## Sr3LaBiSe3 (space group I-43m, no. 217)
r²SCAN results
volume of the conventional unit cell: 2089 Å³
number of atoms in the cell: 64

## MnFeGe2 (space group P4/mmm, no. 123)
OFR2 results
remark: doubtful
volume of the conventional unit cell: 48.80 Å³
number of atoms in the cell: 4

## TiPtNiGa (space group F-43m)
LAK results
volume of the conventional unit cell: 230.6 Å³
number of formula units Z: 4
volume per atom: 14.41 Å³

## CaHgBr2 (space group R-3m, no. 166)
PET-OMAD-S (machine-learned potential) results
volume of the conventional unit cell (hexagonal axes): 475.6 Å³
number of formula units Z: 3
volume per atom: 39.63 Å³

## Mg2HgZnS4 (space group P3m1, no. 156)
OFR2 results
volume of the conventional unit cell: 178.3 Å³
number of atoms in the cell: 8

## Ta7Se2S (space group C2/m, no. 12)
r2SCAN+rVV10 results
volume of the conventional unit cell (Z = 6): 1074 Å³
volume per atom: 17.90 Å³

## CaCrS2 (space group P4/nmm, no. 129)
LDA results
volume of the conventional unit cell: 151.1 Å³
number of atoms in the cell: 8

## TlCdFBr2 (space group P21/m, no. 11)
r2SCAN+rVV10 results
volume of the conventional unit cell (Z = 2): 268.7 Å³

## CaLa2Te4 (space group I-42d, no. 122)
r2SCAN+rVV10 results
volume of the conventional unit cell: 896.8 Å³
number of formula units Z: 4
volume per atom: 32.03 Å³

## iron monoboride (FeB) (space group Cmcm, no. 63)
HSE06 results
remark: doubtful
volume of the conventional unit cell: 70.03 Å³
number of atoms in the cell: 8

## AlInN2 (space group R-3m, no. 166)
LAK results
volume of the conventional unit cell (hexagonal axes): 254.0 Å³
number of formula units Z: 6

## InGa6As5Sb2 (space group Imm2, no. 44)
PET-MAD-S 1.6 (machine-learned potential) results
volume of the conventional unit cell (Z = 2): 707.3 Å³
volume per atom: 25.26 Å³